Computed values

With r2SCAN with HSE06 band edges, we obtain for kyanite (Al2O5Si) (remark: only lower bounds) a p-type limit of EF − EV of 1.37 eV and an EC − EF at the n-type dopability limit of 2.35 eV.

With r2SCAN, we obtain for Y2CuGa3 (Cm) (remark: doubtful) an atomic volume of 19.9 Å³/atom.

Calculations on monoclinic actinium beryllium thorium nitride (AcBeThN3) (P2_1/m, #11) with r2SCAN yield an Ac 6d orbital occupancy per atom of 1.3, an occupied Ac 6d band centre relative to the VBM of -2.28 eV, an Ac 5f orbital occupancy per atom of 0.4, an occupied Ac 5f band centre relative to the VBM of -1.88 eV, a Th 6d orbital occupancy per atom of 1.7 and an occupied Th 6d band centre relative to the VBM of -2.36 eV.

Calculations on Ag3RbS2 (P-4m2) (at 0.5 GPa) with PBEsol yield a lowest zone-center optical phonon frequency (negative if imaginary) of -74.51 cm^-1.

Calculations on orthorhombic V14MoAl intermetallic (Cmmm, #65) with r2SCAN yield an electric field gradient Vzz at Mo of 6.54 ×10²¹ V/m², an EFG asymmetry parameter η at the Mo site of 0.61, a Mo quadrupolar coupling constant CQ (absolute value) of 3.48 MHz, a Mo NQR frequency ν_NQR (highest line) of 0.983 MHz, an electric field gradient Vzz at Al of -0.46 ×10²¹ V/m² and an EFG asymmetry parameter η at the Al site of 0.10.

With r2SCAN+D3(BJ), we obtain for monoclinic C9H3I2NO2S (C2/c, #15) a formation energy from the elements of -0.06 eV atom⁻¹.

Calculations on holes in La2ZnPtO6 (P21/c) with r2SCAN+SOC yield a largest ratio of power factor to scattering time at 300 K of 5.1 ×10¹⁰ W/(m K² s), a largest ratio of power factor to scattering time at 600 K of 8.1 ×10¹⁰ W/(m K² s) and a largest ratio of power factor to scattering time at 900 K of 7.9 ×10¹⁰ W/(m K² s).

With r2SCAN+rVV10, we obtain for cubic Na3PTe4 (I-43m, #217) a CIELAB lightness of 62, a color coordinate a* of -1, a b* of -4 and a chroma (C*ab) of 4.

Calculations on monoclinic Y4Ru2In5 intermetallic (P2/m, #10) with r2SCAN yield an average Bader charge of Y of 1.53 e, an average Bader charge of Ru of -1.58 e and an average Bader charge of In of -0.59 e.

With HSE12s, we obtain for a (110)-oriented surface of orthorhombic Ag3Cu7 intermetallic (Pmmm, #47) (film thickness 8.1 Å) (remark: doubtful: the cells may differ in a second way, such as a distortion that only some of them made, so their differences needn't come from the stated change) an electron work function of 4.40 eV.

With r2SCAN, we obtain for monoclinic cesium chromium selenide (Cs2Cr3Se4) (Cm, #8) an energy gain of noncollinear order over the lowest collinear state of 0.0 meV per magnetic atom, a non-collinear energy gain ΔE at fixed cell and atomic positions of 0.0 meV per magnetic atom, a noncoplanar energy gain ΔE vs. the lowest collinear or coplanar spin arrangement of 0.0 meV per magnetic atom, an E(trial's own order) − E(lowest order found, collinear or not) of 0.0 meV per magnetic atom, a resultant moment per magnetic site with spin orientations relaxed of 0.00 Bohr magnetons and a magnetisation with non-collinear order allowed of 0.00 T.

With r2SCAN, we obtain for monoclinic titanium rhodium silicide (Ti2RhSi2) (C2/m, #12) an optical dielectric constant (real part, 633 nm) of 2.3 and an imaginary part of the dielectric function at 633 nm of 22.

With r2SCAN+rVV10, we obtain for amorphous Sb32Si7Te61 (remark: a learned potential made the glass) a mass density (ρ) of 5.58 g/cm^3.

With r2SCAN+rVV10, we obtain for K6Li3Al3Sb2As4 (C2/c) a total magnetic moment per atom of 0.00 μB per atom.

Calculations on orthorhombic ruthenium gallium antimonide (RuGaSb2) (Cmce, #64) (treated as non-magnetic) with r2SCAN+rVV10 yield a calculated density of 8.11 g/cm^3, an energy of cohesion of 3.94 eV atom⁻¹ and a DOS at EF of 0.475 per eV per atom.

With r2SCAN, we obtain for orthorhombic calcium rhodium germanide (CaRhGe2) (Cmcm, #63) a ρλ along the worst axis of 24.6 ×10⁻¹⁶ Ω m².

With r2SCAN, we obtain for Au2GeSe3 (Imm2) a density of states within about 0.2 eV of the Fermi energy of 0.259 states/eV per atom.

With r2SCAN+SOC, we obtain for tetragonal BrH2ISr2 (P4mm, #99) an energy separation of the spin-split valence bands of 0.00 meV and a spin splitting of the conduction band of 0.00 meV.

Calculations on triclinic C7H13ClN2O (P-1, #2) with r2SCAN+rVV10 shifted to the HSE06 gap yield a n∞ of 1.70, a high-frequency dielectric constant of 2.89, a refractive index at 589 nm of 1.74, a birefringence in the long-wavelength limit of 0.326, a birefringence value (Δn) at λ = 589 nm of 0.393 and an Abbe's number of 22.

Calculations on Cs4Pa3Si4O17 (C2/m) with r2SCAN yield a spin polarization of the current of 100 %.

With r2SCAN, we obtain for orthorhombic niobium nickel hydride (NbNiH3) (Cmcm, #63) a calculated density of 7.18 g/cm^3, a decomposition energy ΔEd (compound minus competing phases) of -4 meV per atom, an energy of cohesion of 3.79 eV atom⁻¹ and a DOS at EF of 0.27 per eV per atom.

Calculations on a (010)-oriented monoclinic MgSeO3·2H2O surface (P2_1/c, #14) (outermost layer H (out of OH), subsurface H, O (out of MgSeOH), O, O, MgSeH (out of MgSeOH), O, O (out of OH) and H) with r2SCAN yield a surface relaxation Δz of the outer H atoms (relative to the slab center, outward positive) of 0.00 Å.

With r2SCAN, we obtain for cubic zirconium rhodium silicide (Zr6Rh16Si7) (Fm-3m, #225) an absorption cross section per unit volume of a small sphere in water from 400 to 700 nm of 12 μm²/μm³ and an absorption cross section per unit volume of a small sphere in water from 700 to 1350 nm of 4.0 μm²/μm³.

Calculations on orthorhombic Mg3Ga4 intermetallic (Immm, #71) with r2SCAN (remark: elastically unstable) yield a stiffness coefficient c11 of 91.4 GPa, a stiffness coefficient c12 of 40.9 GPa, a stiffness coefficient c13 of 27.7 GPa, a stiffness coefficient c22 of 84.3 GPa, a stiffness coefficient c23 of 50.3 GPa and a stiffness coefficient c33 of 87.7 GPa.

Calculations on defect chalcopyrite Al2Se4Zn (at T = 300 K) with r2SCAN yield a cutoff frequency for 50% of the phonon heat transport in 100 nm grains of 54 cm^-1 and a cutoff frequency for 90% of the phonon heat transport in 100 nm grains of 112 cm^-1.

Calculations on orthorhombic CaMg2Cu intermetallic (Cmcm, #63) with r2SCAN yield a bulk modulus B0 of 41 GPa.

With HSE12, we obtain for tetragonal TaAu intermetallic (P4/mmm, #123) a density of states within about 0.2 eV of the Fermi energy of 0.471 states/eV per atom and a Fermi-surface average of vF of 8.340 10⁵ m/s.

With r2SCAN, we obtain for a (001)-oriented surface of monoclinic lead titanium oxide (PbTi3O7) (P2_1/m, #11) a surface energy of 0.53 J/m2.

Calculations on rhombohedral magnesium cadmium zinc oxide (Mg2CdZn2O5) (R3m, #160) with r2SCAN yield a lowest zone-center optical phonon frequency (negative if imaginary) of 45.37 cm^-1.

With r2SCAN, we obtain for monoclinic lanthanum manganese scandium sulfide (La2MnScS6) (P2_1/c, #14) an energy above hull (E_hull) of 28 meV per atom, an energy of cohesion of 5.32 eV atom⁻¹ and a calculated density of 4.31 g/cm^3.

With RPBE, we obtain for a (001)-oriented surface of tetragonal Sr5In3 intermetallic (I4/mcm, #140) a RPBE molecular adsorption energy of NH3 of -0.51 eV.

Calculations on tetragonal Ag2In2NiPdZr2 (P-4m2, #115) with r2SCAN yield an ε″ (interband, 0.5 eV) of 21, an ε″ (interband, 0.75 eV) of 33, an ε″ (interband, 1 eV) of 33, an ε″ (interband, 1.25 eV) of 26, an ε″ (interband, 1.5 eV) of 21 and an ε″ (interband, 2 eV) of 13.